Calculated properties

monoclinic CdCe₃K₃S₈ [C2/m] by r²SCAN+rVV10 → shortest Cd–S bond length 2.73 Å, shortest Ce–S bond length 2.74 Å, shortest K–S bond length 3.20 Å
tetragonal SnMgAg₂Te₄ [I-42m] by r²SCAN+rVV10 → shear modulus μ 12.2 GPa, modulus of elasticity in tension 33.3 GPa, Poisson's ratio 0.37, crystal density 5.46 g/cc, modulus of hydrostatic compression 42.8 GPa, A_U 1.1
monoclinic PbCu₂SeS₂ [Cc], in the Cu₂GeSeS₂ lattice by DFT (r2SCAN) → compression modulus 112 GPa
tetragonal CuPdCoTi [P4mm] by DFT (r2SCAN) → compression modulus 167 GPa